monoclinic Ag2HgSnSe2S2 (No. 5) by r²SCAN+rVV10 => shear modulus 12 GPa, Young modulus 33 GPa
Sc6Cu2O (P21/c) by r2SCAN => shear modulus 49.4 GPa, Young modulus 125 GPa, Poisson's coefficient ν 0.26, mass density 4.19 g/cm³, B 86.9 GPa, universal anisotropy 0.19
monoclinic La6Sb2Te3S (No. 12) by r²SCAN+rVV10 => shear modulus 32.8 GPa, Young modulus 83.4 GPa, Poisson's coefficient ν 0.27, mass density 6.31 g/cm³, B 61.2 GPa, universal anisotropy 2.2
Zr3Fe2Ga4 (C2/m) by r2SCAN => shear modulus 65.2 GPa, Young modulus 166 GPa, Poisson's coefficient ν 0.27, mass density 7.21 g/cm³, B 118 GPa, universal anisotropy 1.2
tetragonal Ag2BeSnTe4 (No. 82) by r2SCAN => shear modulus 18 GPa, Young modulus 47 GPa
rhombohedral CoPdO3 (No. 148) by r²SCAN+U => shear modulus 69.2 GPa, Young modulus 185 GPa, Poisson's coefficient ν 0.34, mass density 6.74 g/cm³, B 188 GPa, universal anisotropy 0.31
tetragonal MnB (No. 141) by r2SCAN => shear modulus 199 GPa, Young modulus 472 GPa, Poisson's coefficient ν 0.19, mass density 6.50 g/cm³, B 250 GPa, universal anisotropy 0.08; vs measured: MnB (orthorhombic, Pnma): density = 6.45 g/cm³ (298 K)
orthorhombic YCo3O6 (No. 63) by r2SCAN => shear modulus 85 GPa, Young modulus 219 GPa
orthorhombic Y3GaS2 (No. 71) by r2SCAN => shear modulus 53.2 GPa, Young modulus 131 GPa, Poisson's coefficient ν 0.23, mass density 4.88 g/cm³, B 80.7 GPa, universal anisotropy 0.84
rhombohedral TaSeS (No. 160) by r²SCAN+rVV10 => shear modulus 32.2 GPa, Young modulus 79.8 GPa, Poisson's coefficient ν 0.24, mass density 7.74 g/cm³, B 38.6 GPa, universal anisotropy 4.5
antiperovskite Sc3InB by r2SCAN => shear modulus 61 GPa, Young modulus 147 GPa
K6Ca4Mn10Sn3Sb7 (P4mm) by PBEsol => shear modulus 20 GPa, Young modulus 48 GPa
SiF4 (I-43m) by r2SCAN => shear modulus 4 GPa, Young modulus 10 GPa
tetragonal Ti10CoAs5 (No. 97) by r2SCAN => shear modulus 80 GPa, Young modulus 204 GPa
monoclinic SrB2S4 (No. 14) by r2SCAN => shear modulus 28 GPa, Young modulus 71 GPa
monoclinic In7HfV7O28(CO4) (No. 8) by PBEsol => shear modulus 44 GPa, Young modulus 113 GPa